Simulation summary

monoclinic Zr$_{2}$Mo$_{3}$Si$_{4}$ (P2$_{1}$/c) by DFT-r2SCAN => average Bader charge of Zr 1.49 e, average Bader charge of Mo 0.16 e, average Bader charge of Si -0.86 e
Zr3PtAl3 (Cmcm) by DFT-r2SCAN => average Bader charge of Zr 1.21 e
orthorhombic CaAlF$_{5}$ (Immm) by DFT-r2SCAN => average Bader charge of Ca 1.72 e, average Bader charge of Al 2.65 e, average Bader charge of F -0.87 e
hexagonal RbCoH$_{3}$ (P6$_{3}$/mmc) by DFT-r2SCAN => average Bader charge of Rb 0.80 e, average Bader charge of Co 0.47 e, average Bader charge of H -0.42 e
triclinic C$_{10}$H$_{22}$MnN$_{4}$O$_{16}$P$_{4}$ (P$\bar{1}$) by r2SCAN+U+rVV10 => average Bader charge of N -1.35 e, average Bader charge of H 0.41 e, average Bader charge of Mn 1.63 e, average Bader charge of C 0.34 e, average Bader charge of P 3.61 e, average Bader charge of O -1.44 e
monoclinic C$_{12}$H$_{8}$FeN$_{4}$S$_{2}$ (C2/c) by r2SCAN+rVV10 => average Bader charge of Fe 1.22 e, average Bader charge of C 0.25 e, average Bader charge of N -1.34 e, average Bader charge of H 0.09 e, average Bader charge of S 0.20 e
orthorhombic CuPtSnS$_{4}$ (Imma) by DFT-r2SCAN => average Bader charge of Cu 0.57 e, average Bader charge of Pt 0.45 e, average Bader charge of Sn 1.64 e, average Bader charge of S -0.67 e
monoclinic ordered K$_{1.5}$Na$_{0.5}$WO$_{4}$ (C2/c) by DFT-r2SCAN => average Bader charge of K 0.87 e, average Bader charge of Na 0.90 e, average Bader charge of W 2.88 e, average Bader charge of O -1.16 e
Rb2Al2Si3O10 (Fdd2) by DFT-r2SCAN => average Bader charge of Rb 0.90 e, average Bader charge of Al 2.58 e, average Bader charge of Si 3.33 e, average Bader charge of O -1.70 e
orthorhombic Y$_{3}$Mg$_{2}$RhPt$_{2}$Zn (Amm2) by DFT-r2SCAN => average Bader charge of Y 1.68 e, average Bader charge of Mg 1.42 e, average Bader charge of Rh -2.65 e, average Bader charge of Pt -2.50 e, average Bader charge of Zn -0.22 e
hexagonal NH$_{4}$Fe(HPO$_{3}$)$_{2}$ (P6$_{3}$mc) by r2SCAN+U+rVV10 => average Bader charge of N -1.15 e, average Bader charge of H 0.14 e, average Bader charge of Fe 2.08 e, average Bader charge of P 3.67 e, average Bader charge of O -1.52 e
tetragonal Sc$_{5}$HfZn$_{4}$ (P4/mmm) by DFT-r2SCAN => average Bader charge of Sc 1.39 e, average Bader charge of Hf -1.12 e, average Bader charge of Zn -1.45 e
orthorhombic Sr$_{2}$PdPtN$_{2}$ (Pmmm) by DFT-r2SCAN => average Bader charge of Sr 1.47 e, average Bader charge of Pd -0.14 e, average Bader charge of Pt -0.17 e, average Bader charge of N -1.31 e
rhombohedral Ti$_{3}$Ta$_{3}$Ir$_{2}$ (R32) by DFT-r2SCAN => average Bader charge of Ti 1.20 e, average Bader charge of Ta 0.50 e, average Bader charge of Ir -2.54 e
hexagonal Ti$_{4}$ZnC$_{2}$S (P$\bar{6}$m2) by DFT-r2SCAN => average Bader charge of Ti 1.57 e, average Bader charge of Zn -0.88 e, average Bader charge of C -2.06 e, average Bader charge of S -1.29 e
orthorhombic MnFe$_{2}$ (Immm) by DFT-r2SCAN => average Bader charge of Mn 0.24 e, average Bader charge of Fe -0.12 e
monoclinic Ba$_{6}$As$_{2}$NBr$_{3}$ (C2/m) by r2SCAN+rVV10 => average Bader charge of Ba 1.35 e, average Bader charge of As -1.83 e, average Bader charge of N -1.90 e, average Bader charge of Br -0.84 e
trigonal Rb$_{3}$Ag$_{2}$ZnF$_{9}$ (P$\bar{3}$m1) by DFT-r2SCAN => average Bader charge of Rb 0.91 e, average Bader charge of Ag 1.21 e, average Bader charge of Zn 1.54 e, average Bader charge of F -0.74 e
hexagonal PuPdGa (P6$_{3}$/mmc) by DFT-r2SCAN => average Bader charge of Pu 1.26 e, average Bader charge of Pd -1.07 e, average Bader charge of Ga -0.19 e
orthorhombic NiSnGe (Pnma) by DFT-r2SCAN => average Bader charge of Ni -0.41 e, average Bader charge of Sn 0.41 e, average Bader charge of Ge 0.00 e
orthorhombic Pd$_{5}$PtSn$_{2}$ (Pbam) by DFT-r2SCAN => average Bader charge of Pd -0.25 e, average Bader charge of Pt -0.61 e, average Bader charge of Sn 0.94 e
monoclinic CsTlTiSe$_{3}$ (C2/m) by r2SCAN+rVV10 => average Bader charge of Cs 0.81 e, average Bader charge of Tl 0.55 e, average Bader charge of Ti 1.66 e, average Bader charge of Se -1.01 e
triclinic YbVO$_{3}$ (P$\bar{1}$) by r2SCAN+U => average Bader charge of Yb 2.00 e, average Bader charge of V 2.02 e, average Bader charge of O -1.34 e
tetragonal Sr$_{2}$Pb$_{2}$GdCu$_{3}$O$_{8}$ (P4/mmm) by r2SCAN+U => average Bader charge of Sr 1.62 e, average Bader charge of Pb 1.17 e, average Bader charge of Gd 2.14 e, average Bader charge of Cu 0.91 e, average Bader charge of O -1.30 e
rhombohedral K$_{2}$AgPu$_{3}$O$_{12}$ (R$\bar{3}$m) by r2SCAN+U => average Bader charge of K 0.91 e, average Bader charge of Ag 0.77 e, average Bader charge of Pu 2.80 e, average Bader charge of O -0.91 e
monoclinic TiRhPt$_{3}$ (C2/m) by DFT-r2SCAN => average Bader charge of Ti 1.63 e, average Bader charge of Rh -0.07 e, average Bader charge of Pt -0.52 e
monoclinic LiPdF$_{4}$ (P2$_{1}$/c) by DFT-r2SCAN => average Bader charge of Li 0.93 e, average Bader charge of Pd 1.64 e, average Bader charge of F -0.64 e
tetragonal Y$_{4}$ZnAl (P4/mmm) by DFT-r2SCAN => average Bader charge of Y 0.94 e, average Bader charge of Zn -1.69 e, average Bader charge of Al -1.81 e
BiScO3 (Pnma) by DFT-r2SCAN => average Bader charge of Bi 1.88 e, average Bader charge of Sc 2.11 e, average Bader charge of O -1.33 e
monoclinic Na$_{2}$SiS$_{3}$ (P2$_{1}$/c) by DFT-r2SCAN => average Bader charge of Na 0.87 e, average Bader charge of Si 2.69 e, average Bader charge of S -1.48 e
tetragonal Li$_{4}$Pd$_{2}$TlGe (P$\bar{4}$m2) by DFT-r2SCAN => average Bader charge of Li 0.85 e, average Bader charge of Pd -1.11 e, average Bader charge of Tl -0.67 e, average Bader charge of Ge -0.53 e
BaSr5Te6 (C2/m) by r2SCAN+rVV10 => average Bader charge of Ba 1.39 e, average Bader charge of Sr 1.49 e, average Bader charge of Te -1.47 e